Computed values

According to r2SCAN+rVV10, Na2ZnS2 in I-42d, no. 122 has a unit cell volume of 397.4 Å³, a number of formula units Z of 4 and a volume per atom of 19.87 Å³.

According to GGA-PBEsol, NaBa3Ta2O9 in P-3m1, no. 164 has a unit cell volume (15 atoms) of 215.3 Å³.

At the r2SCAN+rVV10 level, BaSnS3 in Pnma, no. 62 shows a conventional cell volume (20 atoms) of 488.6 Å³.

At the r²SCAN level, PuSn3 in Pm-3m, no. 221 (remark: not the ground state) shows a cell volume of 102.0 Å³ and a number of atoms in the cell of 4.